First-principles data

When SnInAu₁₄ [P4/mmm] is calculated with r2SCAN meta-GGA, the ρλ product along the least favorable axis is 11.4 ×10⁻¹⁶ Ω m².
We ran r2SCAN meta-GGA on Ga₂Zn₇Ag₂ [C2/m] and found that its ρλ product along the least favorable axis is 14.1 ×10⁻¹⁶ Ω m².
When CoTa₄P [P4/mcc] is calculated with r2SCAN meta-GGA, the ρλ product along the least favorable axis is 33.0 ×10⁻¹⁶ Ω m².
We ran r2SCAN meta-GGA on Sc3CuZn2 [Cmmm] and found that its ρλ product along the least favorable axis is 10.8 ×10⁻¹⁶ Ω m².
When Mn₄Y₃Ge₄ [Immm] is calculated with r2SCAN meta-GGA, the ρλ product along the least favorable axis is 39.4 ×10⁻¹⁶ Ω m².
When Sr3Sn2Bi4 [C2/c] is calculated with r2SCAN+rVV10, the ρλ product along the least favorable axis is 560 ×10⁻¹⁶ Ω m².
When CuRu₄Sc₅ [P4/mmm] is calculated with r2SCAN meta-GGA, the ρλ product along the least favorable axis is 11.2 ×10⁻¹⁶ Ω m².
We ran r2SCAN meta-GGA on ZnMg₃Ca₄ [P4/mmm] and found that its ρλ product along the least favorable axis is 12.9 ×10⁻¹⁶ Ω m².
When Zr₃O [P6₃22] is calculated with r2SCAN meta-GGA, the ρλ product along the least favorable axis is 36.9 ×10⁻¹⁶ Ω m².
When Al₂PdIrNi₂Ti₂ [P4̄m2] is calculated with r2SCAN meta-GGA, the ρλ product along the least favorable axis is 28.0 ×10⁻¹⁶ Ω m².
We ran r2SCAN meta-GGA on La2PdZrS5 [Cmc21] and found that its ρλ product along the least favorable axis is 767 ×10⁻¹⁶ Ω m².
We ran r2SCAN+U on CrZn₂O₄ [Imma] and found that its ρλ product along the least favorable axis is 103 ×10⁻¹⁶ Ω m² and its current spin polarization is 100 %.